| Crystal | Space group | Theory | IPA birefringence Δn(0) in the static limit | Index of refraction n(λ → ∞) at the independent-particle level |
|---|---|---|---|---|
| InBO$_{2}$ | #166 | r2SCAN with independent particles and HSE06's gap, at long wavelengths | 1.837 | 2.53 |
| AsTeI | #156 | r2SCAN+rVV10 with independent particles and HSE06's gap, at long wavelengths | 0.484 | 3.99 |